DFT results

Formula	Symmetry	Method	Result
VFeNiRu	Pmmm	r2SCAN with spin–orbit coupling	V orbital moment for magnetization along the b axis -0.010 μB; Ni orbital moment for magnetization along the b axis 0.017 μB; V orbital moment for magnetization along the a axis -0.016 μB
Mn4AuGeN2	P-6m2	r2SCAN with spin–orbit coupling	Au orbital moment for magnetization along [120] 0.009 μB